DFT (r2SCAN) predicts that Sr3Ga2SnSi (Imm2) has a states at the Fermi level of 0.28 per eV per atom.